Crystal  Space group  Theory  Volume by a learned potential, on a structure that it relaxed and DFT didn't [Å³ per atom]  Formation energy by a learned potential, on a structure that it relaxed and DFT didn't [eV per atom]  Energy above rivals by a learned potential, on a structure that it relaxed and DFT didn't [meV per atom]
monoclinic Ca₇Cu₈BeO₁₆  Pm  a learned potential, on a structure that the potential relaxed and DFT didn't  11.47  -1.938  87